| Crystal | Space group | Method | Electronic heat capacity coefficient γ [mJ/(mol K²)] |
|---|---|---|---|
| Nb<sub>2</sub>PdTe<sub>4</sub> | C2/m, No. 12 | PBEsol+DMFT | 11.340 |